DFT results

Q: What does r²SCAN give for rhombohedral Sr7HfB6O18 in R-3?
A: The elastic modulus c15 is 3.5 GPa.

Q: What does r²SCAN give for Ba3NiC4 in C2/m?
A: The elastic modulus c44 is 22.8 GPa, the elastic modulus c55 is 28.7 GPa, the elastic modulus c66 is 9.9 GPa, the elastic modulus c15 is -23.2 GPa, the elastic modulus c25 is 12.6 GPa and the elastic modulus c35 is 10.7 GPa.